Computed values

* Ag2Sr2SeSF2 in P4/nmm, no. 129: r²SCAN+rVV10 unit cell volume 306.2 Å³, number of formula units Z 2
* SnCuAg in Amm2, no. 38: r²SCAN unit cell volume 111.5 Å³, number of formula units Z 2
* BaCdSn2 in Amm2: PET-MAD-S 1.6 (machine-learned potential) conventional cell volume (8 atoms) 275.4 Å³
* BeAg2TiSe4 in I-42m: PBEsol+U cell volume (Z = 2) 364.9 Å³, volume per atom 22.81 Å³